First-principles data

r²SCAN predicts that InGaPSb (P2₁/m, monoclinic) (at the lattice parameters of InAlPSb) (remark: without LO-TO splitting) has a highest optical phonon frequency at Γ of 320 1/cm.

r²SCAN predicts that LaMg₉Zn₂ intermetallic (I4₁/amd, tetragonal) has an interband imaginary permittivity ε″ at 0.5 eV of 88, an interband imaginary permittivity ε″ at 0.75 eV of 80, an interband imaginary permittivity ε″ at 1 eV of 80, an interband imaginary permittivity ε″ at 1.25 eV of 63, an interband imaginary permittivity ε″ at 1.5 eV of 41 and an interband imaginary permittivity ε″ at 2 eV of 21.

r²SCAN predicts that Y3PdAl2 (P4/mmm) has a σ_abs/V for a small spherical nanoparticle in water at λ = 400–700 nm of 16 μm²/μm³ and a σ_abs/V for a small spherical nanoparticle in water at λ = 700–1350 nm of 4.8 μm²/μm³.

optB88-vdW predicts that Pt₄Se₇Te (P3m1, trigonal) has an average DOS within approximately ±0.4 eV of the Fermi level of 0.291 states/eV per atom.

r²SCAN gives the lutetium rhodium fluoride LuRhF₆ (Fm3̄m, cubic) a F 2p PDOS per atom integrated over occupied states of 5.6 and a DOS-weighted average of E − E_VBM over occupied F 2p states of -4.32 eV.

r²SCAN predicts that Ba3Ga3NbSi2O14 (P321) has a highest thickness-shear piezoelectric coupling K² of 5.0 %, a maximum e31,f of 0.71 C/m² and an energy harvesting figure of merit in the optimum orientation of 4.6 GPa.

r2SCAN+rVV10 gives the interface between iridium(001) and β-gallia-type gallium oxide (010) a film–substrate separation of 1.53 Å.

r²SCAN predicts that Hf₃CSe₃ (P2₁/m, monoclinic) has a formation energy of -1.38 eV per atom.

GGA-PBEsol gives PbGe₄S₂Se₃ (R3m, rhombohedral) (remark: without LO-TO splitting) a highest optical phonon frequency at Γ of 238 1/cm.

r²SCAN gives LaSc₈Ge₂S₈ (P2/m, monoclinic) a formation energy of -1.94 eV per atom.

r²SCAN gives Sc₄Pd₃Ag intermetallic (P4/mmm, tetragonal) a bare Drude plasma energy of 6.03 eV, a lowest-energy plasmon of 10.74 eV, a localized surface plasmon resonance quality factor −ε1/ε2 at 633 nm of 0.88, a solar absorptivity of the opaque material of 38 %, a light transmittance τv of a 10 nm layer of 61 % and a hyperbolic bandwidth of 0.00 eV.

r2SCAN+rVV10 predicts that C₈H₁₃CdCl₂N₅O₄ (P1̄, triclinic) has a shear modulus of elasticity of 7.7 GPa, a modulus of elasticity of 20.8 GPa, a Poisson's coefficient ν of 0.34, a crystal density of 2.15 g cm⁻³, a modulus of hydrostatic compression of 20.9 GPa and a universal elastic anisotropy index of 1.4.

r²SCAN predicts that Tl2TiF6 (P-3m1) has a stiffness matrix element C11 of 53.7 GPa, a stiffness matrix element C12 of 33.5 GPa, a stiffness matrix element C13 of 24.5 GPa, a stiffness matrix element C33 of 44.1 GPa, a stiffness matrix element C44 of 12.7 GPa and a stiffness matrix element C14 of -3.0 GPa.

r2SCAN + spin-orbit coupling gives electron transport in Ba₈PtSi₂O₁₄ (C2/m, monoclinic) a peak τ-scaled power factor σS²/τ at 300 K of 7.9 ×10¹⁰ W/(m K² s), a peak τ-scaled power factor σS²/τ at 600 K of 7.6 ×10¹⁰ W/(m K² s) and a peak τ-scaled power factor σS²/τ at 900 K of 6.2 ×10¹⁰ W/(m K² s).

r2SCAN shifted to the HSE06 gap + spin-orbit coupling predicts that the rubidium lead scandium chloride RbPbScCl₆ (P3̄1c, trigonal) has a refractive index perpendicular to the c axis at 589 nm of 1.84 and a refractive index along the c axis at 589 nm of 1.76.

r²SCAN gives the hafnium zirconium antimonide HfZr₃Sb₄ (P3m1, trigonal) a volume per atom of 24.8 Å^3/atom.